Calculated properties

ordered CdS0.5Te0.5 in P3m1, #156 was studied in PBEsol, where its volume of the conventional unit cell equals 234.8 Å³, its number of atoms in the cell equals 8 and its volume per atom equals 29.35 Å³.